Calculated properties

At the HSE level, Cd4HgSeTe4 (R3m) shows a volume of the conventional unit cell (hexagonal axes) of 1021 Å³, a number of atoms in the cell of 30 and a volume per atom of 34.03 Å³.
According to r²SCAN, CoSiW (No. 62) has a cell volume V (12 atoms) of 148.3 Å³ and a volume per atom of 12.36 Å³.
According to GGA-PBEsol, MoNi3 (Pmmn) has a volume of the conventional unit cell (8 atoms) of 91.44 Å³ and a volume per atom of 11.43 Å³.
At the r²SCAN level, Ge2Sc2SeTe4 (Cm) shows a conventional cell volume (18 atoms) of 512.3 Å³.